Q: What does r2SCAN give for AlPd6Sc2 (R-3m)?
A: The calculated density is 8.35 g/cm³.

Task: estimate the r2SCAN+rVV10 result for a-Hf0.43Al0.31Ta0.26O1.975 (remark: a learned potential made the glass).
Answer: mass density (ρ) 7.436 g/cm³, Young's modulus (Y) 137 GPa, average cation CN 5.70, mean bond distance 2.000 Å and energy of formation -3.37 eV per atom

Q: What does r2SCAN give for Cs2NiO6Te (P-3m1)?
A: The calculated density is 4.971 g/cm³, the mean NN distance is 2.171 Å, the a-axis lattice constant is 6.449 Å, the lattice parameter c is 5.083 Å and the Ni-site bond length averaged over the 6 nearest neighbours is 1.908 Å.

Task: estimate the r2SCAN result for Co3Ni3C (P-3m1).
Answer: calculated density 8.09 g/cm³, ΔE vs. competing phases 116 meV/atom, cohesive energy 5.01 eV per atom and density of states at the Fermi energy 0.75 per eV per atom

Q: What does r2SCAN+rVV10 give for a-Hf0.37La0.31Al0.25Zr0.07O1.72 (remark: a learned potential made the glass)?
A: The mass density (ρ) is 6.72 g/cm³.

Task: estimate the r2SCAN result for N4TaZr3 (R-3m).
Answer: calculated density 9.10 g/cm³, cohesive energy 7.23 eV per atom and density of states at the Fermi energy 0.343 per eV per atom

Task: estimate the r2SCAN result for GaMn6V5 (Immm).
Answer: calculated density 6.77 g/cm³

Task: estimate the r2SCAN result for Ge3LiSbTe5 (R3m).
Answer: calculated density 5.82 g/cm³, ΔE vs. competing phases 50 meV/atom and cohesive energy 2.92 eV per atom